compound, symmetry, system, method, remark, result
AgAlSnSe4, I-4, "temperature: 300, mass of: Ag, mass: 10.0", "Boltzmann equation in r2SCAN+rVV10, with Ag's mass set to 10", -, "orientation-averaged phonon thermal conductivity at 300 K from the Boltzmann transport equation using r²SCAN and a modified mass for one element 3.46 W/(m K); maximum directional κ_L at 300 K from the r2SCAN phonon Boltzmann transport equation with one element's mass modified 4.14 W/(m K); smallest principal component of the lattice thermal conductivity tensor at 300 K from the Boltzmann transport equation with r²SCAN and a modified mass for one element 3.12 W/(m K); κ_lat anisotropy ratio (max/min) at 300 K from the r2SCAN phonon BTE with mass substitution on a single element 1.32; mean phonon thermal conductivity of the isotopically pure crystal at 300 K from the Boltzmann transport equation in r2SCAN, with the mass of one element altered 3.52 W/(m K); mean fractional linewidth ⟨Γ/ω⟩ at T = 300 K from the phonon BTE (r2SCAN, one element assigned a different mass) 2.38 %"
Gd5Y3O12, I212121, "temperature: 300, grain: 20, mass of: Gd, mass: 88.9", "Boltzmann equation in r2SCAN, with Gd's mass set to 88.9", without scattering by spins, "orientation-averaged phonon thermal conductivity at 300 K from the Boltzmann transport equation using r²SCAN and a modified mass for one element 11.56 W/(m K); maximum directional κ_L at 300 K from the r2SCAN phonon Boltzmann transport equation with one element's mass modified 11.69 W/(m K); smallest principal component of the lattice thermal conductivity tensor at 300 K from the Boltzmann transport equation with r²SCAN and a modified mass for one element 11.43 W/(m K); κ_lat anisotropy ratio (max/min) at 300 K from the r2SCAN phonon BTE with mass substitution on a single element 1.02; mean phonon thermal conductivity of the isotopically pure crystal at 300 K from the Boltzmann transport equation in r2SCAN, with the mass of one element altered 11.59 W/(m K); BTE-calculated LTC along the a axis at 300 K using r2SCAN with one element assigned a different mass 11.69 W/(m K)"
AgGa5S8, P-42m, "temperature: 300, mass of: Ag, mass: 63.5", "Boltzmann equation in r2SCAN, with Ag's mass set to 63.5", -, "orientation-averaged phonon thermal conductivity at 300 K from the Boltzmann transport equation using r²SCAN and a modified mass for one element 4.74 W/(m K); mean phonon thermal conductivity of the isotopically pure crystal at 300 K from the Boltzmann transport equation in r2SCAN, with the mass of one element altered 4.79 W/(m K); mean fractional linewidth ⟨Γ/ω⟩ at T = 300 K from the phonon BTE (r2SCAN, one element assigned a different mass) 1.72 %; share of κ_lat due to interband phonon tunnelling at 300 K (r2SCAN, Boltzmann equation, mass substitution on one element) 3.36 %; r2SCAN BTE 4ph share of heat-carrying phonon scattering at T = 300 K with mass substitution on one element 16.0 %; phonon MFP at 50% κ_L accumulation at 300 K from the r2SCAN BTE with the atomic mass of one element modified 57.0 nm"
CaPb2O3, Pnma, "temperature: 300, mass of: Pb, mass: 118.7", "Boltzmann equation in r2SCAN+rVV10, with Pb's mass set to 118.7", -, "orientation-averaged phonon thermal conductivity at 300 K from the Boltzmann transport equation using r²SCAN and a modified mass for one element 4.45 W/(m K); maximum directional κ_L at 300 K from the r2SCAN phonon Boltzmann transport equation with one element's mass modified 7.28 W/(m K); smallest principal component of the lattice thermal conductivity tensor at 300 K from the Boltzmann transport equation with r²SCAN and a modified mass for one element 1.63 W/(m K); κ_lat anisotropy ratio (max/min) at 300 K from the r2SCAN phonon BTE with mass substitution on a single element 4.47; mean phonon thermal conductivity of the isotopically pure crystal at 300 K from the Boltzmann transport equation in r2SCAN, with the mass of one element altered 4.48 W/(m K); mean fractional linewidth ⟨Γ/ω⟩ at T = 300 K from the phonon BTE (r2SCAN, one element assigned a different mass) 2.46 %"
CdAlSbTe, Pmn21, "temperature: 300, mass of: Al, mass: 120.0", "Boltzmann equation in r2SCAN, with Al's mass set to 120", -, "orientation-averaged phonon thermal conductivity at 300 K from the Boltzmann transport equation using r²SCAN and a modified mass for one element 5.76 W/(m K); maximum directional κ_L at 300 K from the r2SCAN phonon Boltzmann transport equation with one element's mass modified 6.68 W/(m K); smallest principal component of the lattice thermal conductivity tensor at 300 K from the Boltzmann transport equation with r²SCAN and a modified mass for one element 4.60 W/(m K); κ_lat anisotropy ratio (max/min) at 300 K from the r2SCAN phonon BTE with mass substitution on a single element 1.45; mean phonon thermal conductivity of the isotopically pure crystal at 300 K from the Boltzmann transport equation in r2SCAN, with the mass of one element altered 5.81 W/(m K); mean fractional linewidth ⟨Γ/ω⟩ at T = 300 K from the phonon BTE (r2SCAN, one element assigned a different mass) 1.32 %"
NiPd3O8, R-3m, "temperature: 300, mass of: Ni, mass: 72.6", "Boltzmann equation in r2SCAN, with Ni's mass set to 72.6", -, "orientation-averaged phonon thermal conductivity at 300 K from the Boltzmann transport equation using r²SCAN and a modified mass for one element 78.54 W/(m K); maximum directional κ_L at 300 K from the r2SCAN phonon Boltzmann transport equation with one element's mass modified 78.67 W/(m K); smallest principal component of the lattice thermal conductivity tensor at 300 K from the Boltzmann transport equation with r²SCAN and a modified mass for one element 78.28 W/(m K); κ_lat anisotropy ratio (max/min) at 300 K from the r2SCAN phonon BTE with mass substitution on a single element 1.01; mean phonon thermal conductivity of the isotopically pure crystal at 300 K from the Boltzmann transport equation in r2SCAN, with the mass of one element altered 89.78 W/(m K); mean fractional linewidth ⟨Γ/ω⟩ at T = 300 K from the phonon BTE (r2SCAN, one element assigned a different mass) 0.20 %"